Calculated properties

RbSnAlF6 in P1, #1 / r2SCAN / volume of the conventional unit cell: 140.8 Å³ / number of atoms in the cell: 9 / volume per atom: 15.65 Å³
ordered Cd$_{0.5}$Zn$_{0.5}$S$_{0.5}$Se$_{0.5}$ in #156 / Stillinger-Weber (force field) / volume of the conventional unit cell: 95.30 Å³ / number of atoms in the cell: 4
Zr2WPd in P4/mmm / r2SCAN / volume of the conventional unit cell: 74.52 Å³ / number of formula units Z: 1
Co5Cu2 in C2/m / PBEsol / volume of the conventional unit cell: 149.2 Å³ / number of atoms in the cell: 14
tin cadmium selenide (Sn$_{4}$CdSe$_{5}$) in #87 / LDA / volume of the conventional unit cell (Z = 2): 498.1 Å³
intermetallic CuRh$_{3}$ in #221 / PBE / volume of the conventional unit cell: 55.13 Å³ / number of formula units Z: 1
PbPd6Bi in P4/mmm / r2SCAN / volume of the conventional unit cell: 137.0 Å³ / number of atoms in the cell: 8 / volume per atom: 17.12 Å³
Sc2Fe4O9 in P21/c / PBE+U / volume of the conventional unit cell: 360.0 Å³ / number of atoms in the cell: 30